DFT results

According to DFT (PBEsol), VCd3 (Pm-3m) has a unit cell volume of 75.32 Å³ and a number of formula units Z of 1.
According to PET-MAD-S 1.6 (machine-learned potential), Cs4WSO6 (P3) has a volume of the conventional unit cell (12 atoms) of 313.4 Å³.
According to DFT (PBE), BiTaO4 (bismuth orthotantalate) (I4_1/amd) has a unit-cell volume of 388.5 Å³ and a number of atoms in the cell of 24.
According to r2SCAN+rVV10, Co2CdSi (Cmmm) has a volume of the conventional unit cell of 97.69 Å³ and a number of formula units Z of 2.
At the r2SCAN+rVV10 level, Cs2HgSnO4 (I-4) shows a unit cell volume (Z = 2) of 332.8 Å³ and a volume per atom of 20.80 Å³.
At the EAM (force field) level, Ta7W5 (Cmmm) shows a unit cell volume (24 atoms) of 407.3 Å³.
At the r2SCAN meta-GGA level, Sr2Zn3In5 (P-4m2) shows a unit-cell volume (Z = 1) of 250.6 Å³.
According to r2SCAN meta-GGA, CaIrO3 (calcium iridate) (Pnma) has a unit cell volume (Z = 4) of 227.7 Å³.